DFT results

When the orthorhombic ZrGe$_2$(010)/tetragonal SrMoO$_4$(001) interface is calculated with r²SCAN+rVV10 (remark: this method failed a lab check: work of separation), the ideal work of separation is 1.47 J m-2.

When the 3C-Ag(110)/cubic CsBr(110) interface is calculated with r²SCAN+rVV10 (remark: this method failed a lab check: work of separation), the ideal work of separation is 0.435 J m-2.

When the Ti(0001)/LiF(001) (rock salt structure) interface is calculated with r²SCAN+rVV10 (remark: this method failed a lab check: a work of adhesion's change between two substrates), the ideal work of separation is 0.47 J m-2, the work of adhesion (lesser of the work of separation and twice the metal surface energy) is 0.47 J m-2 and the contact angle is 143 °.

When the Re(0001)/NbC(001) (rock salt structure) interface is calculated with r²SCAN+rVV10, the ideal work of separation is 3.69 J m-2, the work of adhesion (lesser of the work of separation and twice the metal surface energy) is 3.69 J m-2, the contact angle is 81 ° and the interface spacing is 1.54 Å.

When the cubic LaRh$_2$(100)/hexagonal Zr$_5$Ge$_3$(10-10) interface is calculated with r²SCAN+rVV10, the ideal work of separation is 3.51 J m-2, the shortest distance across the interface is 2.42 Å and the contact potential difference (CPD) is 0.408 eV.

We ran r²SCAN+rVV10 on the monoclinic MgWO$_4$(010)/rhombohedral Al$_2$O$_3$(01-12) interface and found that its ideal work of separation is 1.82 J m-2, its shortest distance across the interface is 1.94 Å and its interfacial dipole shift is -1.26 eV.

When Pmn21 Cu2ZnSiS4(010) on P63/mmc MoTe2(0001) is calculated with r²SCAN+rVV10, the ideal work of separation is 0.35 J m-2, the shortest distance across the interface is 2.83 Å and the interfacial dipole shift is 0.52 eV.

When R-3m LiPb(01-12) on Pm-3n V3Ge(100) is calculated with r²SCAN+rVV10, the ideal work of separation is 2.09 J m-2, the shortest distance across the interface is 2.55 Å and the contact potential difference (CPD) is -0.37 eV.